Calculated properties

Compound	Symmetry	Theory	Result
CdTe	-	r2SCAN	unit cell volume (8 atoms) 282.1 Å³
Ca5Ni2Sb	No. 140	r2SCAN	unit cell volume 864.6 Å³; number of atoms in the cell 32; volume per atom 27.02 Å³
AlAs	-	MS2	unit cell volume (8 atoms) 183.7 Å³
ZnSnN2	No. 166	TPSS	unit cell volume (hexagonal axes) 137.2 Å³; number of atoms in the cell 12; volume per atom 11.44 Å³
KCuBeTiSe3S	Ama2	r2SCAN	unit cell volume 775.4 Å³; number of atoms in the cell 32
CdHgSTe	P3m1	Stillinger-Weber (force field)	unit cell volume (4 atoms) 116.5 Å³; volume per atom 29.11 Å³
Y2Ni4Ga3	No. 64	r2SCAN	unit cell volume 557.3 Å³; number of formula units Z 4
SrPbTe2	P4/mmm	WC	unit cell volume 139.2 Å³; number of formula units Z 1
Mg2HgZn5S8	No. 156	PBEsol+D3(BJ)	unit cell volume 328.5 Å³; number of formula units Z 1; volume per atom 20.53 Å³
PaMnSi	No. 62	r2SCAN	unit cell volume 216.2 Å³; number of atoms in the cell 12
LiCu2VS4	No. 42	r2SCAN	unit cell volume 643.2 Å³; number of formula units Z 4
Zr3Te2	I4/mmm	r2SCAN+D3(BJ)	unit cell volume (Z = 2) 254.1 Å³
Hg4TeSO8	P2	MACE-MPA-0+D3(BJ) (machine-learned potential)	unit cell volume (14 atoms) 263.0 Å³; volume per atom 18.79 Å³
In5PSb4	No. 160	PET-OMat-S (machine-learned potential)	unit cell volume (hexagonal axes) 1034 Å³; number of formula units Z 3
Cs2WO(O2)F4	No. 1	r2SCAN+rVV10	unit cell volume (Z = 1) 178.4 Å³
cubic KY3F10	-	r2SCAN0	unit cell volume (Z = 8) 1519 Å³
TlMgYCl6	No. 149	PET-OMat-S (machine-learned potential)	unit cell volume (Z = 1) 283.3 Å³
BiTe	No. 225	SevenNet-l3i5 (machine-learned potential)	unit cell volume (Z = 4) 275.8 Å³
ZrSnS4	No. 10	PBE+D3(BJ)	unit cell volume 133.0 Å³; number of atoms in the cell 6
CuGaSi2O6	R3	LDA	unit cell volume (hexagonal axes, 30 atoms) 261.2 Å³
Cs2NaTaSe4	I-42m	MACE-MPA-0+D3(BJ) (machine-learned potential)	unit cell volume (Z = 2) 543.2 Å³; volume per atom 33.95 Å³
Sn2GeSi	R3m	PBEsol	unit cell volume (hexagonal axes) 332.1 Å³; number of formula units Z 3
Co3PdFe2	No. 156	PBE	unit cell volume (6 atoms) 72.85 Å³
Ni9ZnSn2	No. 123	PBEsol	unit cell volume 143.3 Å³; number of atoms in the cell 12
ordered W0.5Mo0.5O3	No. 4	PET-OMAD-S (machine-learned potential)	unit cell volume 219.3 Å³; number of atoms in the cell 16
YSc5Ga3	No. 193	r2SCAN	unit cell volume (Z = 2) 382.3 Å³; volume per atom 21.24 Å³
CoPd2Pt2	No. 139	r2SCAN	unit cell volume 143.7 Å³; number of atoms in the cell 10
ordered GaAs0.8P0.2	No. 160	r2SCAN+rVV10	unit cell volume (hexagonal axes, 30 atoms) 659.7 Å³
Y4MgPd	No. 216	r2SCAN	unit cell volume 2681 Å³; number of formula units Z 16
CdTl3InAs4Se	No. 160	PBE	unit cell volume (hexagonal axes, 30 atoms) 936.8 Å³
wurtzite MgTe	-	PBE+D3	unit cell volume (4 atoms) 135.1 Å³; volume per atom 33.77 Å³
MnFe2O4	No. 82	r2SCAN+U	unit cell volume (Z = 2) 195.0 Å³